DFT results

- Pd3PtTe (C2/m): DFT-r2SCAN volume of the unit cell (20 atoms) 331.2 Å³
- Al$_{3}$VO$_{7}$ (C2): DFT-r2SCAN cell volume 213.4 Å³, number of formula units Z 2
- Co$_{4}$CuSe$_{8}$ (F$\bar{4}$3m): DFT-PBEsol unit cell volume 930.6 Å³, number of formula units Z 4
- PdNiSi2 (Pmn21): DFT-PBE cell volume V (8 atoms) 109.7 Å³
- Hg$_{3}$SSe$_{2}$ (P3m1): GAM cell volume V (Z = 2) 375.3 Å³
- VNiGe (P4/nmm): MACE-MPA-0 (machine-learned potential) cell volume V 77.34 Å³, number of formula units Z 2
- Ba$_{3}$Te$_{4}$O$_{11}$ (P$\bar{1}$): r2SCAN+rVV10 unit cell volume (36 atoms) 650.9 Å³
- W$_{3}$HfSe$_{6}$Te$_{2}$ (P$\bar{6}$m2): rev-vdW-DF2 unit cell volume (Z = 1) 271.9 Å³